Calculated properties

Compound  Symmetry  Method  Result
LaP5O14  P1  DFT (r2SCAN)  distance to the next valence band 0.03 eV
RhP₃O₉  P-1  DFT (r2SCAN)  electrons per atom (filled shells, Rh 4d) 7.2; band centre from the valence band top (filled shells, Rh 4d) -1.97 eV; electrons per atom (filled shells, P 3p) 1.0; band centre from the valence band top (filled shells, P 3p) -7.07 eV; electrons per atom (filled shells, O 2p) 4.8; band centre from the valence band top (filled shells, O 2p) -4.63 eV